{"formula": "trigonal Ta2ZnC", "sg": "P-3m1, no. 164", "xc": "DFT (PBEsol)", "heat of formation [eV atom⁻¹]": -0.5}